According to r2SCAN meta-GGA, Gd2S3-type Sc2O3 (space group Pnma) has a cell volume V of 206.4 Å³, a number of atoms in the cell of 20 and a volume per atom of 10.32 Å³. At the PET-OMat-S (machine-learned potential) level, GeSi2 (space group P3m1) shows a conventional cell volume of 257.0 Å³ and a number of atoms in the cell of 12. According to DFT (PBEsol), indium gallium aluminum nitride (In2GaAlN4) (space group P-42m) has a conventional cell volume (8 atoms) of 104.3 Å³. At the HSE06 hybrid DFT level, the Ti-Cu-Ni compound TiCu2Ni3 (space group Imm2) shows a cell volume of 142.9 Å³ and a number of atoms in the cell of 12. At the r2SCAN meta-GGA level, Ca2Y4AlGaO2 (space group I4/mmm) shows a unit cell volume of 420.1 Å³ and a number of atoms in the cell of 20. At the PET-OMat-S (machine-learned potential) level, iron platinum palladium germanide (Fe2PtPdGe2) (space group P4mm) shows a unit-cell volume (Z = 1) of 85.67 Å³. According to r2SCAN meta-GGA, tungsten rhodium boride (WRhB3) (space group P6_3mc) has a unit cell volume of 99.20 Å³, a number of formula units Z of 2 and a volume per atom of 9.920 Å³. According to rMS-RPBEl, HgGeH6 (space group Fm-3m) has a unit-cell volume of 390.9 Å³ and a number of formula units Z of 4.